We ran DFT-HSE06 on TaIrPtZn (space group #119) and found that its conventional cell volume (8 atoms) is 119.5 Å³.
When Nb<sub>2</sub>Mo<sub>2</sub>C<sub>3</sub> (space group #12) is calculated with DFT-r2SCAN, the conventional cell volume is 169.7 Å³ and the number of formula units Z is 2.
When Co<sub>3</sub>Ge<sub>2</sub>S<sub>2</sub> (space group #166) is calculated with DFT (LDA), the conventional cell volume (hexagonal axes, Z = 3) is 271.4 Å³.
We ran DFT-PBEsol on CuSnO3 (space group Pca21) and found that its conventional cell volume is 216.9 Å³ and its number of atoms in the cell is 20.